First-principles data

VFe5S8 in Pm | PBEsol | volume 14.9 Å^3/atom
NpBa2KO5 in Immm | r2SCAN+U | dNN(Np–O) 2.13 angstrom | dNN(Ba–O) 2.59 angstrom | dNN(K–O) 3.24 angstrom
SnRh2Ge in Pmmn | r2SCAN | average net Bader charge per Rh atom -0.57 e | average net Bader charge per Sn atom 0.68 e | average net Bader charge per Ge atom 0.46 e
Cs3PaU2Te6 in C2/m | r2SCAN+rVV10 | ΔHf -1.22 eV atom⁻¹
MnS2 in P6_3mc | r2SCAN+rVV10 | separation of the two highest valence bands in the VBM spin channel 0.00 eV
Fm-3m NbN(100) on P2/c ScTaO4(010) | r2SCAN+rVV10 with HSE06 band edges (remark: this method failed a lab check: a barrier's change between two metals on one substrate) | Ec − EF at the interface 0.824 eV | EF − Ev at the interface 4.97 eV
MgSeO4 in I-4 | PBEsol | lowest zone-centre optic mode frequency (negative when imaginary) 94.64 cm^-1 | mean electronic dielectric constant ε∞ 2.209 | directionally averaged long-wavelength refractive index 1.486 | ne − no 0.007
Fe3MnTh4Si4 in P-42m | r2SCAN | volume 19.5 Å^3/atom
NbMnSi in P-62m | r2SCAN | mean formation energy of a set of vacancies 2.17 eV
Ag2SeO3 in P21/c, electrons | HSE06 + spin-orbit coupling | highest power factor normalised by the relaxation time at 300 K 4.0 ×10¹⁰ W/(m K² s) | highest power factor normalised by the relaxation time at 600 K 11 ×10¹⁰ W/(m K² s) | highest power factor normalised by the relaxation time at 900 K 19 ×10¹⁰ W/(m K² s)
Co14La2B in P4_2/mnm | r2SCAN | calculated electronic band gap 0.00 eV
TiTa3C4 in Pmmm | SOGGA | DOS within ~0.2 eV of EF 0.330 states/eV per atom
TiZrCa2Si2O10 in P-1 | r2SCAN | calculated electronic band gap 3.67 eV
CuSrSb in P6_3/mmc, antimony monovacancy, in the growth environment that most promotes this defect | r2SCAN+rVV10 with HSE06 band edges (remark: further charges may be stable) | E_form at the VBM (q = +2) 3.97 eV | E_form at the VBM (q = +1) 3.06 eV | E_form at the VBM (q = 0) 3.44 eV
PdMnTe4 in C2/m | r2SCAN+rVV10 | occupation n_3d per Mn atom 5.5 | occupied Mn 3d band center relative to the Fermi level -3.41 eV | occupation n_4d per Pd atom 9.1 | occupied Pd 4d band center relative to the Fermi level -3.86 eV | occupation n_5s per Te atom 1.9 | occupied Te 5s band center relative to the Fermi level -11.57 eV
β-Ga2O3, indium–tin complex (In_Ga–Sn_Ga) | HSE06 | E_bind (In_Ga^0 + Sn_Ga^1+ → (In_Ga-Sn_Ga)^1+, > 0 is attractive) -0.01 eV
Be2RbAsH2 in Cmcm | r2SCAN | calculated smallest valence-to-conduction band separation at the same k-point 2.88 eV
PbTl5Si3 in P2_1/m | r2SCAN | ΔHf 0.03 eV atom⁻¹
ZrHf2Se4Te2 in P3m1, under an applied pressure of 2 GPa | rev-vdW-DF2 | volume 25.1 Å^3/atom
ScMnGa5 in P4/mmm | r2SCAN | unsigned quadrupole coupling constant (QCC) of Mn 4.59 MHz | max. NQR freq. (Mn) 1.38 MHz
NiTe2 in Pnnm | r2SCAN+rVV10 | D_calc 7.75 g cm⁻³ | E_hull (compound itself excluded from the hull) 64 meV/atom | cohesion energy 3.49 eV atom⁻¹ | DOS(EF) 0.57 per eV per atom; vs experiment: NiTe2 (melonite, P-3m1): density 7.575 g/cm³ (X-ray density)
ZnTe in F-43m, Ti on Zn's site | r2SCAN+rVV10 with HSE06 band edges | ZPL of the conduction-band-to-defect transition (initial charge state +1) 1.55 eV | Franck–Condon shift for electron capture at charge +1 0.15 eV | average vibrational quantum for electron capture by a centre of charge +1 21 meV | lower bound to the Huang-Rhys S factor for electron capture at a centre in charge state +1 7.1 | configuration-coordinate crossing-point barrier for electron capture by the +1 charge state 3.26 eV | emission peak energy for radiative electron capture in charge state +1 1.40 eV
K2CdI2Br2 in Ama2 | r2SCAN+rVV10 | electron effective mass 0.47 m_0
Co4MgSc5 in P4/mmm | r2SCAN | EFG Vzz (Mg) -0.79 ×10²¹ V/m² | EFG asymmetry parameter η at the Mg site 0.00 | unsigned quadrupole coupling constant (QCC) of Mg 3.81 MHz | max. NQR freq. (Mg) 1.14 MHz